Calculated properties

Compound	Space group	Case	lab value	Functional	Remark	Result
Mg5WIr6	Immm	-	-	r²SCAN	-	stiffness coefficient c11 330 GPa; stiffness coefficient c12 126 GPa; stiffness coefficient c13 91.4 GPa; stiffness coefficient c22 265 GPa; stiffness coefficient c23 131 GPa; stiffness coefficient c33 324 GPa
MnSe8V4	F-43m	-	-	r²SCAN	-	Mn-projected ⟨ω_ph⟩ 185 cm^-1; V-projected ⟨ω_ph⟩ 219 cm^-1; Se-projected ⟨ω_ph⟩ 152 cm^-1
Ge2IrLa5	Pbam	-	-	r²SCAN	-	total spin moment (SOC included) 0.75 μB per formula unit
Cs8Fr	I4/mmm	-	-	r²SCAN	-	average partial charge on francium by Bader partitioning -0.45 e; average partial charge on cesium by Bader partitioning 0.06 e
Al3Ge2La3Rh	P-62m	-	-	PBEsol	-	lowest q = 0 optical phonon frequency ν_opt (minus sign if imaginary) 87.09 cm^-1; phonon resistivity ρ_ph perpendicular to c at T = 300 K 61.50 μΩ cm; ρ_ph(300 K) along c 42.15 μΩ cm; electron-phonon coupling strength λ 0.279; electronic mean free path at T = 300 K 6.306 nm
Cu4Sc3	I4/mmm	+1.6% biaxial strain in the (001) plane	-	SevenNet-0 (machine-learned potential)	-	average volume per atom 16.7 Å^3/atom
Co2FeAl(110)/AlAs(110) stack	-	-	-	r²SCAN+rVV10	-	shortest distance across the interface 2.28 Å; potential step due to the interface dipole 0.33 eV
Rh4SnZr3	Pm	-	-	r²SCAN	-	zirconium 4d occupation number per atom 2.9; E_F-referenced center of mass of the occupied Zr 4d partial DOS -2.64 eV; rhodium 4d occupation number per atom 8.4; E_F-referenced center of mass of the occupied Rh 4d partial DOS -2.82 eV; tin 5s occupation number per atom 1.3; E_F-referenced center of mass of the occupied Sn 5s partial DOS -8.38 eV
Ca2NbO6Rh	P2_1/c	-	-	r²SCAN shifted to the HSE06 gap	-	refractive index at 589 nm at 20° to the c axis 2.43; refractive index n at 54° from [100] (λ = 589 nm) 2.45; n_b(589 nm) 2.49
As4BeGe2Zn	I-4	+0.5% uniaxial strain along [110]	-	PBEsol	without LO-TO splitting	top zone-centre optical mode 514 cm^-1
AuBr2CsI2	P2_1/c	-	-	r²SCAN+rVV10	-	average partial charge on cesium by Bader partitioning 0.84 e; average partial charge on gold by Bader partitioning 0.32 e; average partial charge on iodine by Bader partitioning -0.20 e; average partial charge on bromine by Bader partitioning -0.38 e
2H-TaTe2	-	-	TaTe2 (monoclinic, C2/m): density = 9.16 g/cm³	r²SCAN+rVV10	-	hull distance 26 meV/atom; D_calc 8.75 g/cc; E_form (SOC) -0.397 eV/atom